DFT results

We ran GW (G0W0@r²SCAN) on CdZnO2 (Pna21) and found that its quasiparticle residue at the top of the valence band is 0.70 and its QP weight at the CBM is 0.78.
We ran GW (G0W0@r²SCAN) on Ba8HfTi7O24 (I4mm) and found that its quasiparticle residue at the top of the valence band is 0.73, its QP weight at the CBM is 0.74 and its computed SOC-corrected band gap is 3.60 eV.
We ran GW (G0W0@r²SCAN) on BaYCuSe3 (Cmcm) and found that its quasiparticle residue at the top of the valence band is 0.74 and its QP weight at the CBM is 0.79.
When YCuHfS4 (Imma) is calculated with GW (G0W0@HSE06), the quasiparticle residue at the top of the valence band is 0.75 and the QP weight at the CBM is 0.80.
We ran GW (G0W0@r²SCAN) on La2Hf2O5Se2 (I4/mmm) and found that its quasiparticle residue at the top of the valence band is 0.79 and its QP weight at the CBM is 0.80.
When CuInF6 (R-3) is calculated with GW (G0W0@r²SCAN), the quasiparticle residue at the top of the valence band is 0.71 and the QP weight at the CBM is 0.67.